crystal  symmetry  theory  lightness (L*)  a*  b* (CIELAB color)  C* value in CIELAB color space
monoclinic Mg4Ga2Al5  P2/m, #10  DFT (r2SCAN)  93  1  0.00  1
hexagonal BaMo3Te3  P63/m, #176  r2SCAN+rVV10  70  -1  -2  3
tetragonal FeCo2GaN  P4/mmm, #123  DFT (r2SCAN)  75  -2  6  7
cubic SrCaPtAg  F-43m, #216  DFT (r2SCAN)  80  1  11  11